Calculated properties

DFT-LDA gives Ag1 Ca1 Cu1 La1 (space group No. 216) a density of states N(E) averaged over approximately EF ± 0.2 eV of 0.703 states/eV per atom, a Fermi velocity averaged over the Fermi surface of 4.328 10⁵ m/s, an arithmetic mean of the Voigt and Reuss shear moduli of 23.54 GPa, a modulus of elasticity (Hill average) of 62.50 GPa, a C11 of 86.21 GPa and a C12 of 47.47 GPa.
HSE06 hybrid DFT predicts that Al7 Mg1 Sr2 (space group No. 115) has a density of states N(E) averaged over approximately EF ± 0.2 eV of 0.174 states/eV per atom.
HSE06 hybrid DFT gives Pd6AuCu (space group P4/mmm) (remark: doubtful) a density of states N(E) averaged over approximately EF ± 0.2 eV of 0.754 states/eV per atom.
r2SCAN meta-GGA predicts that a (101) film of PdAuAl4 (about 14 Å thick ({111} on the underlying cubic axes), with Ga for the outermost Al) (remark: doubtful) has a density of states N(E) averaged over approximately EF ± 0.2 eV of 0.422 states/eV per atom.
DFT-LDA gives Ag1 Cu1 P1 S4 (space group No. 82) (-1.5% biaxial strain in the (001) plane) a density of states N(E) averaged over approximately EF ± 0.2 eV of 0.813 states/eV per atom, an elastic strain energy of 0.977 meV per atom and an average in-plane stress (tensile positive) of -0.202 GPa.
HSE12s gives Mn3 Pt1 (space group No. 194) (remark: doubtful: a missing or small moment may come from starting with too little spin, or none) a density of states N(E) averaged over approximately EF ± 0.2 eV of 0.533 states/eV per atom.
DFT-LDA predicts that Y3FeIn5 (space group P-62m) (remark: not the ground state) has a density of states N(E) averaged over approximately EF ± 0.2 eV of 0.895 states/eV per atom, a spin polarization around the Fermi energy of -57.39 %, a highest spin magnetic moment among all atomic sites of 1.236 μB, a MAE (positive for easy axis) of 0.080 meV per atom, a magnetocrystalline anisotropy energy per unit volume (positive values favor an easy axis) of 0.581 MJ/m³ and an orbital moment of the most magnetic element of 0.169 μB.
DFT-LDA predicts that SnGeSi (space group P-3m1) (+4.5% biaxial strain in the (0001) plane) has a density of states N(E) averaged over approximately EF ± 0.2 eV of 0.080 states/eV per atom.